Within r2SCAN with spin–orbit coupling, holes in Ag2BeGeS4 (I-4) is found to have a thermopower at 300 K for a doping level of 1e+18 cm⁻³ of 721 μV K⁻¹, a thermopower at 300 K for a doping level of 1e+19 cm⁻³ of 523 μV K⁻¹, a thermopower at 300 K for a doping level of 1e+20 cm⁻³ of 329 μV K⁻¹ and a thermopower at 300 K for a doping level of 1e+21 cm⁻³ of 152 μV K⁻¹.
Within r2SCAN with spin–orbit coupling, n-type carriers in orthorhombic Ba(OH)$_2$·3H$_2$O (Pnma) is found to have a thermopower at 300 K for a doping level of 1e+18 cm⁻³ of -394 μV K⁻¹, a thermopower at 300 K for a doping level of 1e+19 cm⁻³ of -204 μV K⁻¹ and a thermopower at 300 K for a doping level of 1e+20 cm⁻³ of -63 μV K⁻¹.
Electrons in Ba2SiSe3S (P21/m) was studied in r2SCAN with spin–orbit coupling, where its thermopower at 300 K for a doping level of 1e+18 cm⁻³ equals -538 μV K⁻¹, its thermopower at 300 K for a doping level of 1e+19 cm⁻³ equals -342 μV K⁻¹, its thermopower at 300 K for a doping level of 1e+20 cm⁻³ equals -159 μV K⁻¹ and its thermopower at 300 K for a doping level of 1e+21 cm⁻³ equals -52 μV K⁻¹.
Within HSE06 with spin–orbit coupling, holes in cubic ZrZn intermetallic (Pm-3m) is found to have a thermopower at 300 K for a doping level of 1e+18 cm⁻³ of 35 μV K⁻¹, a thermopower at 300 K for a doping level of 1e+19 cm⁻³ of 35 μV K⁻¹, a thermopower at 300 K for a doping level of 1e+20 cm⁻³ of 38 μV K⁻¹ and a thermopower at 300 K for a doping level of 1e+21 cm⁻³ of 33 μV K⁻¹.
N-type carriers in orthorhombic H$_3$O$_5$LiS (Pna2$_1$) was studied in HSE06 with spin–orbit coupling, where its thermopower at 300 K for a doping level of 1e+18 cm⁻³ equals -425 μV K⁻¹, its thermopower at 300 K for a doping level of 1e+19 cm⁻³ equals -233 μV K⁻¹ and its thermopower at 300 K for a doping level of 1e+20 cm⁻³ equals -78 μV K⁻¹.
Holes in monoclinic lanthanum yttrium scandium oxide (LaY$_3$Sc$_4$O$_{12}$) (Pm) was studied in r2SCAN with spin–orbit coupling, where its thermopower at 300 K for a doping level of 1e+18 cm⁻³ equals 618 μV K⁻¹, its thermopower at 300 K for a doping level of 1e+19 cm⁻³ equals 421 μV K⁻¹, its thermopower at 300 K for a doping level of 1e+20 cm⁻³ equals 242 μV K⁻¹ and its thermopower at 300 K for a doping level of 1e+21 cm⁻³ equals 121 μV K⁻¹.
N-type carriers in monoclinic CdCu$_2$SiSe$_2$S$_2$ (C2) was studied in HSE06 with spin–orbit coupling, where its thermopower at 300 K for a doping level of 1e+18 cm⁻³ equals -275 μV K⁻¹, its thermopower at 300 K for a doping level of 1e+19 cm⁻³ equals -109 μV K⁻¹ and its thermopower at 300 K for a doping level of 1e+20 cm⁻³ equals -29 μV K⁻¹.
Within HSE06 with spin–orbit coupling, holes in tetragonal cadmium zinc oxide (CdZnO$_2$) (P-4m2) is found to have a thermopower at 300 K for a doping level of 1e+18 cm⁻³ of 612 μV K⁻¹, a thermopower at 300 K for a doping level of 1e+19 cm⁻³ of 414 μV K⁻¹, a thermopower at 300 K for a doping level of 1e+20 cm⁻³ of 224 μV K⁻¹ and a thermopower at 300 K for a doping level of 1e+21 cm⁻³ of 87 μV K⁻¹.
Holes in cryolite-type GaNa$_3$F$_6$ was studied in HSE06 with spin–orbit coupling (remark: The holes are so heavy that they may hop rather than move in bands, which the calculation assumes), where its thermopower at 300 K for a doping level of 1e+18 cm⁻³ equals 842 μV K⁻¹, its thermopower at 300 K for a doping level of 1e+19 cm⁻³ equals 644 μV K⁻¹, its thermopower at 300 K for a doping level of 1e+20 cm⁻³ equals 446 μV K⁻¹ and its thermopower at 300 K for a doping level of 1e+21 cm⁻³ equals 247 μV K⁻¹.
Holes in LaAuO (P4/nmm) was studied in HSE06 with spin–orbit coupling, where its thermopower at 300 K for a doping level of 1e+18 cm⁻³ equals 492 μV K⁻¹, its thermopower at 300 K for a doping level of 1e+19 cm⁻³ equals 305 μV K⁻¹, its thermopower at 300 K for a doping level of 1e+20 cm⁻³ equals 122 μV K⁻¹ and its thermopower at 300 K for a doping level of 1e+21 cm⁻³ equals 60 μV K⁻¹.
Within r2SCAN with spin–orbit coupling, holes in tetragonal HfSiO$_4$ (I4$_1$/amd) is found to have a thermopower at 300 K for a doping level of 1e+18 cm⁻³ of 638 μV K⁻¹, a thermopower at 300 K for a doping level of 1e+19 cm⁻³ of 440 μV K⁻¹, a thermopower at 300 K for a doping level of 1e+20 cm⁻³ of 246 μV K⁻¹ and a thermopower at 300 K for a doping level of 1e+21 cm⁻³ of 93 μV K⁻¹.
Holes in Li2B4O7 (I41cd) was studied in r2SCAN with spin–orbit coupling (remark: The holes are so heavy that they may hop rather than move in bands, which the calculation assumes), where its thermopower at 300 K for a doping level of 1e+18 cm⁻³ equals 768 μV K⁻¹, its thermopower at 300 K for a doping level of 1e+19 cm⁻³ equals 570 μV K⁻¹, its thermopower at 300 K for a doping level of 1e+20 cm⁻³ equals 372 μV K⁻¹ and its thermopower at 300 K for a doping level of 1e+21 cm⁻³ equals 173 μV K⁻¹.
Holes in hexagonal sodium tin phosphide (NaSnP) (P6$_3$mc) was studied in HSE06 with spin–orbit coupling, where its thermopower at 300 K for a doping level of 1e+18 cm⁻³ equals 570 μV K⁻¹, its thermopower at 300 K for a doping level of 1e+19 cm⁻³ equals 372 μV K⁻¹, its thermopower at 300 K for a doping level of 1e+20 cm⁻³ equals 174 μV K⁻¹ and its thermopower at 300 K for a doping level of 1e+21 cm⁻³ equals 30 μV K⁻¹.
Electrons in La2ZnTi2O8 (P-4m2) was studied in r2SCAN with spin–orbit coupling, where its thermopower at 300 K for a doping level of 1e+18 cm⁻³ equals -571 μV K⁻¹, its thermopower at 300 K for a doping level of 1e+19 cm⁻³ equals -373 μV K⁻¹, its thermopower at 300 K for a doping level of 1e+20 cm⁻³ equals -176 μV K⁻¹ and its thermopower at 300 K for a doping level of 1e+21 cm⁻³ equals -29 μV K⁻¹.
N-type carriers in tetragonal Bi$_2$TmO$_4$Br (P4/mmm) was studied in r2SCAN with spin–orbit coupling, where its thermopower at 300 K for a doping level of 1e+18 cm⁻³ equals -339 μV K⁻¹, its thermopower at 300 K for a doping level of 1e+19 cm⁻³ equals -157 μV K⁻¹ and its thermopower at 300 K for a doping level of 1e+20 cm⁻³ equals -44 μV K⁻¹.
Within HSE06 with spin–orbit coupling, electrons in BaZn(CO3)F2 (P63/m) is found to have a thermopower at 300 K for a doping level of 1e+18 cm⁻³ of -410 μV K⁻¹, a thermopower at 300 K for a doping level of 1e+19 cm⁻³ of -218 μV K⁻¹ and a thermopower at 300 K for a doping level of 1e+20 cm⁻³ of -71 μV K⁻¹.